Calculated properties

Calculations on Al3Ag2CuS6 in C2 with DFT (PBEsol) yield a conventional cell volume (24 atoms) of 474.0 Å³.
Calculations on HfOI2 in R3m with PET-OMAD-S+D3(BJ) (machine-learned potential) yield a unit cell volume (hexagonal axes) of 265.8 Å³ and a number of formula units Z of 3.
With HSE06 hybrid DFT, we obtain for Mg3Sr2O5 in Immm a unit cell volume (20 atoms) of 257.4 Å³.
Calculations on TiP2O6F2 in P-3m1 with rVV10 yield a cell volume of 142.7 Å³ and a number of formula units Z of 1.
Calculations on ZnZr2Mg in P4mm with DFT (PBEsol) yield a cell volume V of 79.38 Å³ and a number of formula units Z of 1.
Calculations on TaCuGeSi in P4/nmm with optB88-vdW yield a unit cell volume (8 atoms) of 120.3 Å³.
Calculations on SnZnSeTe in Pm with r2SCAN meta-GGA yield a unit cell volume of 123.0 Å³, a number of formula units Z of 1 and a volume per atom of 30.75 Å³.
With r2SCAN meta-GGA, we obtain for MnNb5 in Cmmm a conventional cell volume of 200.8 Å³ and a number of atoms in the cell of 12.